DFT results

rhombohedral PRbSn (R3m, No. 160)
functional: PBEsol+D3(BJ)
volume of the conventional unit cell (hexagonal axes, Z = 3): 262.7 Å³

orthorhombic BiCrMg2 (Pmma, No. 51)
functional: r²SCAN+rVV10
volume of the conventional unit cell: 1040 Å³
number of atoms in the cell: 48

trigonal As4Cd3Cu2Mg2 (P-3m1, No. 164)
functional: DFT-r2SCAN
volume of the conventional unit cell (11 atoms): 220.0 Å³

tetragonal Al4Co3Ni3Ta2 (I4/mmm, No. 139)
functional: N12
volume of the conventional unit cell (24 atoms): 292.2 Å³